## TiTaCr (space group P3m1, #156)
r2SCAN meta-GGA results
magnetic moment per formula unit: 0.00 μB

## Hf<sub>3</sub>SiO<sub>8</sub> (space group P-43m, #215)
r2SCAN meta-GGA results
magnetic moment per formula unit: 0.00 μB

## Ba<sub>4</sub>FeCuO<sub>4</sub>F<sub>4</sub> (space group Cmmm, #65)
N12 results
remark: another spin order may be lower
magnetic moment per formula unit: 3.00 μB

## Sc3Ga3Al (space group C2/m)
r2SCAN meta-GGA results
magnetic moment per formula unit: 0.00 μB

## BaCo<sub>2</sub>O<sub>4</sub> (space group I-4, #82)
r2SCAN+U results
magnetic moment per formula unit: 2.00 μB

## Ni<sub>2</sub>Pd<sub>8</sub>Ga (space group C2/m, #12)
DFT (PBEsol) results
remark: another spin order may be lower
magnetic moment per formula unit: 2.79 μB

## Gd3KNa2S6 (space group C2/m)
B3PW91 results
remark: another spin order may be lower
magnetic moment per formula unit: 21.0 μB

## InGa<sub>3</sub>S<sub>4</sub> (space group Pnma, #62)
r2SCAN+rVV10 results
magnetic moment per formula unit: 0.00 μB

## Ti3FeNi2 (space group P4/mmm)
r2SCAN meta-GGA results
magnetic moment per formula unit: 0.75 μB

## Rb<sub>3</sub>Ce<sub>2</sub>ThTe<sub>6</sub> (space group C2/m, #12)
r2SCAN+rVV10 results
magnetic moment per formula unit: 0.00 μB

## TlMnCrF6 (space group F-43m)
DFT (PBE) results
magnetic moment per formula unit: 8.00 μB

## BeIn<sub>2</sub>I<sub>4</sub> (space group P2<sub>1</sub>, #4)
r2SCAN+rVV10 results
magnetic moment per formula unit: 0.00 μB